| crystal | symmetry | functional | remark | result |
|---|---|---|---|---|
| CoPtCu2 | Cmmm | LDA (VWN) | another spin order may be lower | net magnetic moment 2.02 μB/formula unit |
| orthorhombic NaPdNp2Se4 | Cmcm | r2SCAN meta-GGA | - | total spin moment per formula unit 7.19 μB |
| Cu5O4F | P-1 | HSE06 hybrid DFT | - | total magnetic moment 0.00 μB/formula unit |
| tetragonal EuSb2O4Cl | P4/mmm | r2SCAN meta-GGA | - | total magnetic moment 0.00 μB/formula unit |